Computed values

Ga₃Al₃As₅P in Cm was studied in SevenNet-l3i5 (machine-learned potential), where its cell volume V (Z = 2) equals 555.4 Å³.
Na4OBr2 in I4/mmm was studied in LDA, where its cell volume (Z = 2) equals 282.6 Å³.
Within r2SCAN, TiOF₂ in P3₁21 is found to have a unit cell volume of 165.8 Å³ and a number of formula units Z of 3.
HfTaSi₄ in C2/m was studied in MACE-MPA-0 (machine-learned potential), where its unit-cell volume equals 368.5 Å³ and its number of atoms in the cell equals 24.
Ba₂EuSi₆ in P-3m1 was studied in PET-OMat-S (machine-learned potential), where its unit cell volume (9 atoms) equals 215.9 Å³.
W₂B₃ in Imm2 was studied in r2SCAN-L, where its unit-cell volume (10 atoms) equals 97.83 Å³.
CrRh₂Zn in Fm-3m was studied in r2SCAN, where its unit cell volume equals 214.2 Å³, its number of atoms in the cell equals 16 and its volume per atom equals 13.39 Å³.
LiGaSe₂ in P-4m2 was studied in rSCAN, where its conventional cell volume (4 atoms) equals 92.26 Å³.
Within r2SCAN, V3Se in I-42m is found to have a unit-cell volume of 436.5 Å³ and a number of formula units Z of 8.
Within MACE-MPA-0+D3(BJ) (machine-learned potential), CuAgB2O4 in C2 is found to have a cell volume (16 atoms) of 189.1 Å³.
Li2MgSn in F-43m was studied in PBEsol, where its unit-cell volume equals 305.0 Å³ and its number of atoms in the cell equals 16.
Within LDA, Cu₂ZrAs₂ in P-3m1 is found to have a cell volume V of 81.92 Å³ and a number of formula units Z of 1.